When CoPt3Mn4 (C2/m) is calculated with DFT (PBEsol) (remark: not the ground state), the volume is 14 Å³/atom.

When BaZnOTe (Cmcm) is calculated with r²SCAN+rVV10, the energy above hull is 72 meV/atom, the cohesive energy is 4.13 eV/atom, the density is 6.21 g/cm³ and the formation energy with spin-orbit coupling is -1.814 eV/atom.

We ran HSE06+D3(BJ) on CTe2 (Pbcn) (at a pressure of 1 GPa) and found that its mean electron mass is 0.38 m_e.

We ran r2SCAN meta-GGA on ScFe2B2 (I4/mmm) and found that its energy of formation is -0.5 eV/atom.

We ran r²SCAN+rVV10 on Pd(111) on V-ended SrVO3(001) (cubic perovskite structure) and found that its work of separation is 1.51 J/m², its work of adhesion (at most twice the metal's surface energy) is 1.51 J/m², its contact angle is 101 degrees and its spacing is 2.29 Å.

We ran r²SCAN+rVV10 on amorphous La49Hf31Al20 oxide (remark: a learned potential made the glass) and found that its harmonic heat capacity (500 K) is 0.386 J/(g K) and its harmonic heat capacity (600 K) is 0.397 J/(g K).

When valence-band holes in La2Cu2O2SeS (P4mm) is calculated with HSE06 with spin–orbit coupling, the highest power factor over relaxation time (300 K) is 8.8 ×10¹⁰ W/(m K² s), the highest power factor over relaxation time (600 K) is 23 ×10¹⁰ W/(m K² s) and the highest power factor over relaxation time (900 K) is 37 ×10¹⁰ W/(m K² s).

When a two-dimensional crystal of Pd2GeO6 (C2/m) (3-layer-thick film) is calculated with r²SCAN+D3(BJ), the calculated band gap is 1.7 eV.

When Ba2PdAu3In4 (P-4m2) is calculated with r2SCAN meta-GGA, the states at the Fermi level per eV per atom of its element (Ba 5d) is 0.62, the states at the Fermi level per eV per atom of its element (Pd 4d) is 0.19, the states at the Fermi level per eV per atom of its element (Au 5d) is 0.091, the states at the Fermi level per eV per atom of its element (In 5s) is 0.063 and the states at the Fermi level per eV per atom of its element (In 5p) is 0.69.

When Ba2Sr6Au (111) (Fm-3m) (7.0-Å-thick slab) is calculated with r²SCAN+SOC (remark: doubtful), the density of states within about 0.2 eV of the Fermi level is 1.072 states/eV per atom.

When Mg3Zn5Ga2 (C2/c) is calculated with r2SCAN meta-GGA, the electrons per atom (filled shells, Zn 3d) is 10, the band centre from the Fermi level (filled shells, Zn 3d) is -7.91 eV, the electrons per atom (filled shells, Ga 4s) is 1.7, the band centre from the Fermi level (filled shells, Ga 4s) is -6.27 eV, the electrons per atom (filled shells, Ga 4p) is 3.2 and the band centre from the Fermi level (filled shells, Ga 4p) is -3.45 eV.

When half-Heusler ZrRhSb is calculated with r²SCAN with spin–orbit coupling (remark: The undoped crystal's own electrons and holes change the coefficient by 10 μV/K or more up to 10¹⁸ per cm³ at 900 K, and the second set's often at heavier doping and lower temperature too. Those values hang on the gap, and on giving electrons and holes the same relaxation time. HSE06 gives these bands a gap of 1.49 eV), the undoped conductivity over relaxation time (600 K) is 7.2e-05 ×10¹⁸ per Ω m s and the undoped conductivity over relaxation time (900 K) is 0.0079 ×10¹⁸ per Ω m s.

When BiNi2ScO6 (R3) is calculated with r²SCAN+U and HSE06, the strongest infrared line is 392 cm-1, the strongest infrared line's intensity is 1437 km/mol, the total infrared intensity is 7353 km/mol and the highest polar longitudinal frequency is 650 cm-1.

We ran rVV10 on MgCo4In3 (P4/mmm) and found that its density of states within about 0.2 eV of the Fermi level is 0.522 states/eV per atom, its shear modulus (Hill average) is 66.24 GPa, its Young's modulus (Hill average) is 169.0 GPa, its elastic constant C11 is 227.3 GPa, its elastic constant C12 is 53.17 GPa and its elastic constant C13 is 96.37 GPa.

When NiPt8 (I4/mmm) is calculated with r2SCAN meta-GGA, the sizes of spin moments (with spin-orbit coupling, Ni) is 1.13 μB.

We ran DFT (PBEsol) on In3GaS3Se3 (R3) and found that its bulk modulus is 73 GPa.